DFT results

When scheelite CaWO4(001) grown on tetragonal CaO2(001) is calculated with r2SCAN+rVV10, the work of separation is 0.468 J m⁻², the shortest interatomic distance across the interface is 2.39 Å and the interface dipole (ID) is -0.0536 eV.
When rhombohedral LiPb(10-11) grown on monoclinic Bi2Se3O10(11-1) is calculated with r2SCAN+rVV10 (remark: this method failed a lab check: work of separation), the work of separation is 1.74 J m⁻².
When orthorhombic PtGe(101) grown on rhombohedral Bi2Te3(0001) is calculated with r2SCAN+rVV10 (remark: this method failed a lab check: work of separation), the work of separation is 0.829 J m⁻².
When tetragonal PbTiO3(100) grown on trigonal SnSe2(0001) is calculated with r2SCAN+rVV10, the work of separation is 0.35 J m⁻², the shortest interatomic distance across the interface is 3.10 Å and the interface dipole (ID) is 0.21 eV.
When cubic SrHg(110) grown on cubic SiGe(110), coincidence cell 2 is calculated with r2SCAN+rVV10 (remark: this method failed a lab check: work of separation), the work of separation is 1.86 J m⁻².
When Fm-3m NaI(110) on Pnnm RuSb2(110) is calculated with r2SCAN+rVV10, the work of separation is 0.332 J m⁻², the shortest interatomic distance across the interface is 3.05 Å and the interface dipole (ID) is -0.224 eV.
We ran r2SCAN+rVV10 on hexagonal WB2(0001) grown on orthorhombic KCuO2(110) (remark: this method failed a lab check: work of separation) and found that its work of separation is 5.25 J m⁻².
We ran r2SCAN+rVV10 on I-42d CuAlSe2(101) on I-42d ZnGeP2(101), fit 2 and found that its work of separation is 1.18 J m⁻² and its shortest interatomic distance across the interface is 2.17 Å.
We ran r2SCAN+rVV10 on tetragonal AlInAs2(001) [zincblende (100)] grown on tetragonal PrOCl(001) and found that its work of separation is 0.54 J m⁻², its shortest interatomic distance across the interface is 2.89 Å and its interface dipole (ID) is -0.11 eV.
When tetragonal RbN3(001) grown on tetragonal Cu2HgSiTe4(001) is calculated with r2SCAN+rVV10, the work of separation is 0.435 J m⁻², the shortest interatomic distance across the interface is 2.04 Å and the interface dipole (ID) is -0.284 eV.
We ran r2SCAN+rVV10 on Fm-3m SrF2(111) on R-3m RbYS2(0001) and found that its work of separation is 0.203 J m⁻², its shortest interatomic distance across the interface is 3.02 Å and its interface dipole (ID) is 0.532 eV.
We ran r2SCAN+rVV10 on tetragonal MoSi2(101) grown on hexagonal Ru(10-11), coincidence cell 4 and found that its work of separation is 4.99 J m⁻², its shortest interatomic distance across the interface is 2.25 Å and its contact potential difference V_CPD is 0.116 eV.